Calculated properties

- orthorhombic BaAsO₂Cl (Cmcm): r2SCAN volume of the unit cell 400.6 Å³, number of formula units Z 4
- InAl2Sb3 (Imm2): PBEsol volume of the unit cell 371.4 Å³, number of formula units Z 2
- Lu (P63/mmc): r2SCAN unit cell volume (2 atoms) 58.36 Å³
- trigonal titanium indium gallium nitride (Ti₉In₂GaN₃) (P3̄m1): r2SCAN unit cell volume 215.7 Å³, number of atoms in the cell 15, volume per atom 14.38 Å³